crystal	symmetry	functional	remark	result
orthorhombic ordered Mg<sub>0.5</sub>Cd<sub>0.5</sub>SnO<sub>3</sub>	Pmn2<sub>1</sub>	PET-OMAD-S (machine-learned potential)	-	cell volume V (20 atoms) 232.0 Å³; volume per atom 11.60 Å³
wurtzite ZnTe	P63mc	PET-OMAD-S (machine-learned potential)	-	volume of the unit cell 112.1 Å³; number of formula units Z 2
hexagonal SrPdSb	P-6m2	DFT-r2SCAN	-	cell volume (3 atoms) 81.87 Å³
monoclinic Ti<sub>2</sub>WMoC<sub>4</sub>	C2/m	PET-OMat-S (machine-learned potential)	-	unit cell volume 164.6 Å³; number of formula units Z 2
Bi	Fm-3m	DFT-PBE	doubtful	cell volume V 126.9 Å³; number of atoms in the cell 4
Y2NiRuO6	P2_1/c	PBE+U	-	unit cell volume (Z = 2) 230.8 Å³
ThSi2	P6/mmm	optB88-vdW	-	cell volume V 62.22 Å³; number of formula units Z 1
tetragonal RbCuGaSb<sub>2</sub>O<sub>8</sub>	P4<sub>2</sub>/m	DFT-r2SCAN	-	conventional cell volume (52 atoms) 655.7 Å³; volume per atom 12.61 Å³
orthorhombic LiPd<sub>3</sub>H<sub>4</sub>	Pbam	DFT-PBEsol	-	unit cell volume 134.6 Å³; number of atoms in the cell 16
orthorhombic Co<sub>4</sub>Zn<sub>2</sub>N	Cmmm	DFT-r2SCAN	-	cell volume V (14 atoms) 149.7 Å³
monoclinic BaCoAlF<sub>7</sub>	C2/c	PBE+U	-	unit cell volume 552.4 Å³; number of atoms in the cell 40
tetragonal Ba<sub>3</sub>Sr<sub>2</sub>Sc<sub>4</sub>WO<sub>13</sub>	P4/mmm	DFT-r2SCAN	-	unit-cell volume 332.8 Å³; number of atoms in the cell 23; volume per atom 14.47 Å³
rhombohedral Mg<sub>2</sub>SbAsSe<sub>6</sub>	R3	PBEsol+D3	-	cell volume (hexagonal axes) 742.5 Å³; number of formula units Z 3
SrIr3B2	P6/mmm	DFT-PBEsol	-	unit-cell volume (Z = 1) 80.96 Å³; volume per atom 13.49 Å³
In6O	R-3m	DFT-PBEsol	-	volume of the conventional unit cell (hexagonal axes) 1278 Å³; number of atoms in the cell 42
Cs2ThI6	P-3m1	r2SCAN+D4	-	unit cell volume (Z = 1) 433.2 Å³